Simulation summary

With DFT-PBEsol, we obtain for famatinite-type InGa3P4 [I-42m] a calculated band gap of 1.3 eV.

Calculations on defect stannite In₂CdTe₄ with r²SCAN+rVV10 yield a density of 5.76 g/cm³, an energy above competing phases of -16 meV/atom and a cohesive energy of 2.85 eV/atom. As measured, In2CdTe4 (defect chalcopyrite, I-4) has a density of 5.9 g/cm³.

Calculations on Ni3Zn [Pm-3m] with DFT-r2SCAN yield a density of 9.10 g/cm³, an energy above competing phases of 22 meV/atom, a cohesive energy of 3.96 eV/atom and a states at Fermi level of 0.62 per eV per atom.

With PBE, we obtain for TiN on 9 monolayers of AlN on −1.1%-strained GaN with indium in atomic plane 2 of the channel (remark: planes in order from the GaN) a sheet density of 19.9 10¹²/cm², a least buckling of a nitride plane of 0.59 Å, a depth of the electron gas of 3.80 Å and a subband splitting of 0.921 eV.

Calculations on Mn₂NaAsS [I4₁md] with DFT-r2SCAN yield a formation energy of -0.9 eV per atom.

Calculations on TiCsF₅ [P4/m] with DFT-r2SCAN yield a formation energy of -3.6 eV per atom.

With r²SCAN+D4, we obtain for molybdite (MoO₃) a net magnetic moment of 0.0 μB per atom.

With DFT-r2SCAN, we obtain for Cd₄Pt₃Na [P4/mmm] a calculated band gap of 0.0 eV.

With r²SCAN+rVV10, we obtain for CuBa₂O₄ [I4/mmm] a formation energy of -2.0 eV per atom.

With r²SCAN+U, we obtain for CrLiF₄ [Cmmm] (remark: the magnetic order is undecided) a net magnetic moment of 0.5 μB per atom.

With DFT-r2SCAN, we obtain for Mo₂WN₃ [Cmc2₁] (+0.75% biaxial strain in the (001) plane) a density of states within about 0.4 eV of the Fermi level of 0.450 states/eV per atom, an energy relative to the unstrained cell of 2.169 meV/atom and a mean in-plane stress, positive in tension of 4.961 GPa.

Calculations on LuBr₃ [R3̄] with r²SCAN+D4 yield a density of 5.14 g/cm³ and an energy above competing phases of -411 meV/atom. As measured, LuBr3 (R-3) has a density of 5.17 g/cm³ (rhombohedral).

Calculations on Rb3BP2 [C2/c] with HSEsol yield a formation energy of -0.4 eV per atom.

With DFT-r2SCAN, we obtain for Be₂AuCu₃ [C222₁] a density of 9.96 g/cm³, an energy above competing phases of 32 meV/atom, a cohesive energy of 3.85 eV/atom and a states at Fermi level of 0.32 per eV per atom.

Calculations on PbHgPd [F4̄3m] (compare: mixture) with DFT-PBE yield a band gap in PBE of 0.00 eV.

Calculations on Cu₄YLiTe₄ [P2/m] with r²SCAN+rVV10 yield a net magnetic moment of 0.0 μB per atom.

Calculations on an isolated sheet of epsilon-GaTe (3 layers) with DFT (LDA) yield a cleavage energy of 0.2 J/m².

With optB88-vdW, we obtain for the (100) surface plane of ordered Hf₀.₅Ti₀.₅MoSi₂ [C2/m] (18.8 Å film) (remark: doubtful: it includes the strain energy of another functional's geometry) a surface energy of 2.2 J/m².

Calculations on TaRb₃S₄ [Pnma] with r²SCAN+rVV10 yield a net magnetic moment of 0.0 μB per atom.

Calculations on K₃P [P6₃/mmc] (on the lattice of K3As) with DFT (LDA) yield a calculated smallest direct gap of 0.366 eV.

Calculations on alpha-quartz SiO₂ [P3₂21] with DFT-r2SCAN yield a calculated band gap of 6.6 eV. Measurements on it find a band gap of 8.9 eV (hexagonal, direct).

With DFT-PBEsol, we obtain for In₂Nb₂Li [I4/mmm] a volume of 19 Å³ per atom.

With DFT-r2SCAN, we obtain for W2MoC3 [P-6m2] (remark: without LO-TO splitting) a highest zone-center phonon frequency of 724 cm⁻¹.

Calculations on ordered Ga₀.₅Al₀.₅Sb [P4̄m2] with DFT-PBEsol yield an elastic constant C13 of 38.95 GPa, an elastic constant C33 of 80.76 GPa, an elastic constant C44 of 37.92 GPa, a Poisson's ratio (Hill average) of 0.261, a Vickers hardness (empirical estimate) of 4.548 GPa and a longitudinal speed of sound in a polycrystal of 4.371 km/s. In experiments on Ga0.5Al0.5Sb (alloy, F-43m), the Knoop hardness is 335 kgf/mm² (polycrystal).